DFT results

We ran r2SCAN + spin-orbit coupling on C26H26F2O2Ti (C2, No. 5) and found that its valence-band spin splitting is 0.00 meV and its spin splitting Δ_CB is 0.00 meV.

We ran HSEsol on Hg4CdSe4Te (Imm2, No. 44) and found that its computed bandgap energy is 0.00 eV.

When amorphous Zn0.66Hf0.17Sn0.17O1.34 is calculated with r2SCAN+rVV10 (remark: a learned potential made the glass), the ⟨Z*⟩ of Hf is 4.93 e, the ⟨Z*⟩ of O is -2.20 e, the ⟨Z*⟩ of Sn is 4.02 e and the ⟨Z*⟩ of Zn is 2.17 e.

When P substituting for As (site 2 of 2) in Cs2Mo3As3 (P-6m2) (1 in 12) is calculated with r2SCAN meta-GGA, the substitution energy E_sub is -0.16 eV.